AsCoLa [I41md, #109], cell parameters taken from LaPtAs; PBEsol+DMFT; γel 18.156 mJ/(mol K²)
C2STi4 [Cmcm, #63]; r2SCAN; formation energy relative to the convex hull 47 meV per atom; cohesive energy per atom 6.38 eV atom⁻¹; DOS(EF) 0.55 per eV per atom; bare electronic specific heat coefficient γ 9.03 mJ/(mol K²); density 4.77 g cm⁻³
F6MgRu [R-3, #148]; r2SCAN; molar heat capacity at constant volume at 50 K 26.4 J/(mol K); molar heat capacity at constant volume at 100 K 73.6 J/(mol K); molar heat capacity at constant volume at 200 K 133.6 J/(mol K); molar heat capacity at constant volume at 298 K 161.6 J/(mol K); molar heat capacity at constant volume at 600 K 188.0 J/(mol K); molar heat capacity at constant volume at 1000 K 195.2 J/(mol K)
amorphous Al-Si-O-N (cation ratio Al:Si = 88:12, N/(N+O) = 0.5); r2SCAN+rVV10 (remark: a learned potential made the glass); vibrational entropy (300 K) 1.44 k_B per atom; zero-point energy (ZPE) 95.4 meV per atom
Mo2W [Cmcm, #63]; r2SCAN; formation energy relative to the convex hull 7 meV per atom; cohesive energy per atom 6.41 eV atom⁻¹; DOS(EF) 0.48 per eV per atom; bare electronic specific heat coefficient γ 3.36 mJ/(mol K²); density 13.23 g cm⁻³; heat of formation with spin-orbit effects included 0.009 eV atom⁻¹
SnZn2Zr2 [P-62m, #189]; PET-MAD, harmonic, on a structure that the potential relaxed and DFT didn't; edge ratio ν_high/ν_low of the lowest-lying vibrational band gap predicted by an ML potential (1 for a gapless spectrum) 1; zero-point energy from a machine-learned potential 26.8 meV per atom; S_vib (298 K, MLIP) 182.0 J/(mol K)
CuNi6O12 [C2/m, #12], temperature: 600; self-consistent phonons (a learned potential corrected by r2SCAN+rVV10, on DFT's structure as the potential relaxed it when warm); static frequency of the softest supercell mode at 600 K from SCPH with an r2SCAN-corrected MLIP 29 cm^-1; static frequency of the softest cell-doubling mode at 600 K (SCPH, r2SCAN-corrected potential) 101 cm^-1; lowest static optical phonon frequency at Γ (SCPH, r²SCAN-corrected potential, 600 K) 29 cm^-1; anharmonicity measure σ including zero-point motion at 600 K from SCPH with an r2SCAN-corrected potential 0.33; SCPH lattice vibrational free energy at 600 K (r2SCAN-corrected machine-learned force field) -13.3 meV per atom; vibrational entropy at 600 K by SCPH in a potential corrected to r2SCAN 542 J/(mol K)
Na2In2As3 [C2/m]; r2SCAN+rVV10; formation energy relative to the convex hull 61 meV per atom; cohesive energy per atom 2.81 eV atom⁻¹; DOS(EF) 0.13 per eV per atom; bare electronic specific heat coefficient γ 2.10 mJ/(mol K²); density 4.83 g cm⁻³